Q: What does HSE06 hybrid DFT give for Cd_Au in triclinic Au2Cu13 (P-1, #2) (1 in 4)?
A: The near-Fermi-level density of states (DOS, window half-width ≈ 0.4 eV) is 0.236 states/eV per atom.

Task: estimate the HSE06 hybrid DFT result for monoclinic Na2BiScO4 (P2/m, #10).
Answer: calculated smallest direct gap 3.43 eV, calculated band gap with SOC 2.84 eV and calculated minimum direct band gap with spin-orbit coupling 3.12 eV

Task: estimate the r2SCAN with spin–orbit coupling result for rhombohedral Tl2CdGeBr6 (R3, #146).
Answer: r²SCAN bandgap including SOC 1.93 eV

Q: What does r2SCAN+rVV10 give for orthorhombic Sc2S3(001) on cubic ScNiBi(110)?
A: The ideal work of separation is 1.00 J/m^2, the shortest nearest-neighbour distance across the interface is 2.26 Å and the interfacial dipole is 0.27 eV.

Q: What does r2SCAN meta-GGA give for the (001) surface of Sc4Ni3Zn (P4/mmm) (ending in 2 Sc over 2 Ni)?
A: The WF is 3.4 eV.

Task: estimate the r2SCAN meta-GGA result for HfZr2P2 (P4/mbm).
Answer: E_form -1.3 eV/atom

Task: estimate the HSE06 hybrid DFT result for rhombohedral TlErZnS3 (R-3m, #166) (remark: 4f levels left out).
Answer: calculated band gap 2.0 eV

Q: What does r2SCAN meta-GGA give for the (10-4) facet of monoclinic Sc6Se2S (P2_1/c, #14) (outermost layer Se, subsurface Sc)?
A: The specific surface energy is 1.0 J/m^2.

Task: estimate the r2SCAN meta-GGA result for tetragonal LaTeSe2O (P4/nmm, #129) (+1.5% biaxial strain in the (001) plane).
Answer: average volume per atom 24 A^3/atom

Q: What does r2SCAN meta-GGA give for Ba3HgSnSe2S2F4 (C2221)?
A: The shear modulus of elasticity is 16 GPa and the elastic modulus (E) is 40 GPa.

Task: estimate the r2SCAN meta-GGA result for orthorhombic MgCuZn (Imma, #74).
Answer: net magnetic moment μ 0.0 μB/atom

Task: estimate the r2SCAN meta-GGA result for orthorhombic Ho2Rh3Ge5 (Ibam, #72).
Answer: bare conduction-electron plasma energy E_p 2.71 eV, smallest principal Drude plasma energy ħω_p 2.40 eV, energy of the lowest plasmon mode 17.33 eV, solar absorptance of an opaque sample 48 %, visible light transmittance of a 10 nm film 30 % and hyperbolic window width 0.00 eV